Calculated properties

N12 gives ZrV₄C₄ [I4/m, #87] a N(E) within ~0.2 eV of EF of 0.564 states/eV per atom. r2SCAN meta-GGA predicts that Zn₄Pt₄Mg₅ [I4/m, #87] has an incompressibility of 98 GPa. r2SCAN meta-GGA predicts that AgPt₈Sr₃ [R3m, #160] has an electronic density of states N(EF) with SO coupling of 0.58 per eV per atom. HSE06 hybrid DFT predicts that CaLiN [P2₁/c, #14] has a computed band gap of 2.61 eV. optB86b-vdW predicts that NbSe₃ [P2₁/m, #11] has an elastic constant C33 of 97.2 GPa, an elastic constant C44 of 32.0 GPa and an elastic constant C66 of 18.2 GPa. r2SCAN meta-GGA predicts that Ni₄Mg₈B [Fd3̄m, #227] has an EFG tensor eigenvalue Vzz for B of 0.00 ×10²¹ V/m². PET-OMAD-S (machine-learned potential) gives half-Heusler PbPtHf a lowest ω_opt(Γ) (< 0 if imaginary) of 130.9 cm⁻¹. r2SCAN+SOC predicts that holes in Ba3ZnPtO6 [R-3c] has a Seebeck coefficient S at T = 300 K and doping concentration 1e+18 cm⁻³ of 727 μV K⁻¹, a Seebeck coefficient S at T = 300 K and doping concentration 1e+19 cm⁻³ of 528 μV K⁻¹, a Seebeck coefficient S at T = 300 K and doping concentration 1e+20 cm⁻³ of 330 μV K⁻¹ and a Seebeck coefficient S at T = 300 K and doping concentration 1e+21 cm⁻³ of 128 μV K⁻¹.